Calculated properties

Formula & Symmetry & Functional & Conventional cell volume (Z = 2) [Å³] & Volume per atom [Å³] \\
\hline
monoclinic lead pyrotantalate & C2/m & GGA-PBEsol & 396.6 & 18.03 \\